zinc-blende BeS (F-43m) by WC -> cell volume 113.9 Å³, number of formula units Z 4
RuIr (I4$_{1}$/amd, #141) by DFT (r2SCAN) -> cell volume 111.4 Å³, number of formula units Z 4
In$_{4}$SnS$_{4}$ (Pa$\bar{3}$, #205) by r2SCAN+rVV10 -> cell volume (72 atoms) 1915 Å³
BaAg$_{2}$Al$_{2}$ (P4/nmm, #129) by PET-OMat-S (machine-learned potential) -> cell volume 240.6 Å³, number of atoms in the cell 10
Pt$_{3}$Au (Pm$\bar{3}$m, #221) by DFT (r2SCAN) -> cell volume (Z = 1) 63.35 Å³, volume per atom 15.84 Å³
cubic GeTe (Fm-3m) by r2SCANh -> cell volume 212.1 Å³, number of formula units Z 4, volume per atom 26.51 Å³
BaGeAs (P$\bar{6}$m2, #187) by DFT (PBEsol) -> cell volume (3 atoms) 83.63 Å³, volume per atom 27.88 Å³
ordered In$_{0.6}$Al$_{0.2}$Ga$_{0.2}$Sb (Cm, #8) by PET-MAD-S 1.6+D3(BJ) (machine-learned potential) -> cell volume (20 atoms) 640.1 Å³